Computed values

When the crystalline Nb3Pt/a-ZrO2 interface, interfacial oxygen 7 nm⁻² is calculated with r²SCAN with HSE06 band edges (remark: a learned potential made the glass; doubtful), the Schottky barrier height for holes is 3.706 eV.
We ran r²SCAN with HSE06 band edges on BiNi on amorphous SiO2 (remark: a learned potential made the glass; doubtful) and found that its Schottky barrier height for holes is 5.164 eV.
When the interface between a-Sr0.6Sm0.4O1.2 and GaN is calculated with r²SCAN with hybrid band edges (remark: a learned potential made the glass; 4f levels left out), the valence band discontinuity (barrier for holes) is 0.332 eV.
When the interface between a-B2Ge2O7 and 4H-SiC is calculated with r²SCAN with hybrid band edges (remark: a learned potential made the glass), the valence band discontinuity (barrier for holes) is 3.51 eV.